Computed values

ZrPt [Cmcm, no. 63]
functional: DFT (r2SCAN)
unit cell volume (8 atoms): 153.1 Å³
volume per atom: 19.14 Å³

TiFe3Ga2 [P-3m1, no. 164]
functional: DFT (r2SCAN)
unit cell volume: 78.90 Å³
number of formula units Z: 1

Ba2SrSnHf4O12 [I4/mmm]
functional: MACE-MPA-0 (machine-learned potential)
unit-cell volume: 581.8 Å³
number of formula units Z: 2

Cu4NiGa3Te8 [P-4]
functional: DFT (r2SCAN)
cell volume (16 atoms): 425.1 Å³